First-principles data

## ZrOSe (P213)
DFT (r2SCAN) results
conventional cell volume (12 atoms): 199.8 Å³

## La2Ni12As7 (P-6)
DFT-PBE results
conventional cell volume: 302.2 Å³
number of formula units Z: 1
volume per atom: 14.39 Å³

## Ga4P (P-43m)
rev-vdW-DF2 results
conventional cell volume: 103.3 Å³
number of formula units Z: 1

## Pd6In2BH (Fm-3m)
DFT (r2SCAN) results
conventional cell volume (40 atoms): 557.6 Å³
volume per atom: 13.94 Å³

## Pb2CrO5 (C2/m)
DFT-PBE results
conventional cell volume: 551.7 Å³
number of atoms in the cell: 32

## FrAuI2Cl (I4/mmm)
DFT (r2SCAN) results
conventional cell volume: 793.3 Å³
number of atoms in the cell: 20

## MgZnPb (P63/mmc)
DFT (r2SCAN) results
conventional cell volume: 132.5 Å³
number of formula units Z: 2
volume per atom: 22.08 Å³

## Mg8Zn2S8TeSe (Cm)
DFT (r2SCAN) results
conventional cell volume: 928.8 Å³
number of atoms in the cell: 40

## SbN9 (R-3)
HSE06+D3(BJ) results
conventional cell volume (hexagonal axes): 870.1 Å³
number of atoms in the cell: 60

## ZrSi3O8 (P-4m2)
rigid-ion Morse (force field) results
conventional cell volume: 244.8 Å³
number of formula units Z: 1

## SrPtTeO6 (P312)
DFT-PBEsol results
conventional cell volume (Z = 1): 127.8 Å³
volume per atom: 14.19 Å³

## Cd6Zn4Se2TeS7 (Pm)
Stillinger-Weber (force field) results
conventional cell volume: 479.9 Å³
number of formula units Z: 1

## La2Mg3Sn4 (Cmce)
DFT (r2SCAN) results
conventional cell volume: 958.0 Å³
number of formula units Z: 4

## WGaAl2 (I4/mmm)
DFT-PBEsol results
conventional cell volume: 118.8 Å³
number of formula units Z: 2

## Fe3Co5 (Pm)
MACE-MPA-0 (machine-learned potential) results
remark: doubtful
conventional cell volume: 91.89 Å³
number of atoms in the cell: 8
volume per atom: 11.49 Å³

## Ca2GaSbO6 (I4/m)
r2SCAN+D3(BJ) results
conventional cell volume (20 atoms): 227.3 Å³

## CaSc2CO2 (I4/mmm)
SevenNet-0 (machine-learned potential) results
conventional cell volume (12 atoms): 183.9 Å³

## Cs2Cu2HgSeS2 (Cmcm)
r2SCAN+rVV10 results
conventional cell volume (Z = 4): 972.2 Å³
volume per atom: 30.38 Å³

## BaSrNi4 (Immm)
HISS results
conventional cell volume: 246.6 Å³
number of formula units Z: 2

## Ta2W3Ge (R-3m)
WC results
conventional cell volume (hexagonal axes, Z = 3): 298.7 Å³

## TiWC2 (P63/mmc)
DFT (r2SCAN) results
conventional cell volume: 162.7 Å³
number of formula units Z: 4

## WPt5 (P-62m)
DFT (r2SCAN) results
conventional cell volume: 91.56 Å³
number of atoms in the cell: 6

## cesium lanthanum double tungstate (R-3)
DFT (r2SCAN) results
conventional cell volume (hexagonal axes, Z = 6): 1436 Å³
volume per atom: 19.95 Å³

## Pb2ZnTe3 (Immm)
DFT-PBEsol results
conventional cell volume (12 atoms): 356.8 Å³

## CrCo2PdN (P4/mmm)
DFT-PBEsol results
conventional cell volume (Z = 1): 53.35 Å³

## Rb2ScSbTe4 (P2/m)
DFT-PBEsol results
conventional cell volume: 277.9 Å³
number of formula units Z: 1
volume per atom: 34.74 Å³

## Sc2FeRu5Si2 (P4/mbm)
DFT (r2SCAN) results
conventional cell volume (Z = 2): 293.8 Å³

## RbInSn2Cl6 (C2/c)
r2SCAN+rVV10 results
conventional cell volume: 1249 Å³
number of formula units Z: 4

## h-yttrium orthoferrite (P63cm)
hybrid DFT (HSE06) results
conventional cell volume (30 atoms): 372.9 Å³

## Ca3Ta2Nb2O8F2 (P21/m)
DFT (r2SCAN) results
conventional cell volume (68 atoms): 856.8 Å³

## Cd5Sn3Se8 (R-3m)
DFT-PBEsol results
conventional cell volume (hexagonal axes): 1141 Å³
number of formula units Z: 3
volume per atom: 23.77 Å³

## BaGa2As2 (P21/c)
DFT-PBEsol results
conventional cell volume: 506.5 Å³
number of atoms in the cell: 20